With HSE06, we obtain for Sr2TeH2 (C2/m) a unit-cell volume of 226.0 Å³ and a number of formula units Z of 2.
Calculations on TaSbSe5 (I4mm, no. 107) with MACE-MPA-0 (machine-learned potential) yield a volume of the unit cell of 662.9 Å³ and a number of atoms in the cell of 14.
Calculations on Au4Cu20La11Ba2Cs (R-3m, no. 166) with GGA-PBEsol yield a unit-cell volume (hexagonal axes) of 2656 Å³ and a number of atoms in the cell of 114.
With r2SCAN+rVV10, we obtain for RhCaBa2 (C2/m, no. 12) a cell volume (16 atoms) of 671.8 Å³ and a volume per atom of 41.99 Å³.
Calculations on Sr9Cs2Te9 (I4/mmm, no. 139) with r2SCAN+rVV10 yield a volume of the conventional unit cell (40 atoms) of 1727 Å³ and a volume per atom of 43.18 Å³.
Calculations on MoSSe (P-6m2, no. 187) with PBE+D3(BJ) yield a volume of the unit cell of 110.5 Å³ and a number of formula units Z of 2.
Calculations on Ti2MnLi3S6 (C2/m, no. 12) with r²SCAN yield a unit cell volume of 398.4 Å³ and a number of atoms in the cell of 24.
Calculations on NbTaLi2O6 (R3, no. 146) with GGA-PBEsol yield a unit cell volume (hexagonal axes) of 630.6 Å³ and a number of formula units Z of 6.
With GFN1-xTB (tight binding), we obtain for InGa2AlP4 (C2) a unit-cell volume of 366.5 Å³ and a number of atoms in the cell of 16.
Calculations on Y3Pd4FeSn5 (C2/m) with GGA-PBE yield a unit cell volume (Z = 4) of 1099 Å³.
Calculations on Al3Cu3Ru (R3m, no. 160) with r²SCAN yield a cell volume V (hexagonal axes, 21 atoms) of 282.7 Å³.
With r2SCAN+rVV10, we obtain for TaZnSr2O6 (I4/m, no. 87) a volume of the unit cell of 249.0 Å³, a number of formula units Z of 2 and a volume per atom of 12.45 Å³.